Simulation summary

monoclinic TiPtSe$_4$ in C2/m, two-dimensional structure, 1L nanosheet; HSE06+D3; valence band maximum below the vacuum level: 5.76 eV